Computed values

| crystal | space group | theory | energy above the ground-state hull [meV per atom] | atomization energy per atom [eV per atom] | mass density [g/cc] | E_form (SOC) [eV per atom] |
|---|---|---|---|---|---|---|
| monoclinic K2Hg3Te2 | C2/m, #12 | r²SCAN+rVV10 | 45 | 1.88 | 7.09 | -0.585 |